C6H18SSi2 in C2/c
functional: HSE06+D3
cell volume V: 1078 Å³
number of formula units Z: 4

BiInSe2 in R-3m
functional: SevenNet-0 (machine-learned potential)
unit-cell volume (hexagonal axes, 12 atoms): 365.7 Å³
volume per atom: 30.47 Å³